When CsBiZnTe3 (Cmcm) is calculated with r²SCAN+rVV10, the energy separation between the two highest valence bands is 0.19 eV.
We ran r²SCAN+rVV10 on Tl3Nd2ErSe6 (C2/m) and found that its energy separation between the two highest valence bands is 1.02 eV.
When Rb2LiSbF6 (Fm-3m) is calculated with DFT-r2SCAN, the energy separation between the two highest valence bands is 2.89 eV.
We ran DFT-r2SCAN on BaNd2Ti3O10 (Cmcm) and found that its energy separation between the two highest valence bands is 0.04 eV.